Task: estimate the r²SCAN+rVV10 result for a (001) slab of VO(AsO4)·3H2O (space group P-4).
Answer: surface ionization energy (IE) calculated with a semilocal XC functional 8.03 eV and surface electron affinity E_ea calculated with a semilocal XC functional 5.52 eV

Q: What does r2SCAN give for the (21-30) surface of La3WO6(BO3) (space group P63)?
A: The surface ionization energy (IE) calculated with a semilocal XC functional is 6.58 eV and the surface electron affinity E_ea calculated with a semilocal XC functional is 2.80 eV.

Task: estimate the r²SCAN+rVV10 result for a (100) slab of Cs2HfSBr4 (space group P4/mmm) (against: water).
Answer: surface ionization energy (IE) calculated with a semilocal XC functional 4.75 eV and surface electron affinity E_ea calculated with a semilocal XC functional 1.95 eV

Task: estimate the r2SCAN result for a (111) slab of C-type Sc2O3.
Answer: surface ionization energy (IE) calculated with a semilocal XC functional 6.76 eV and surface electron affinity E_ea calculated with a semilocal XC functional 2.32 eV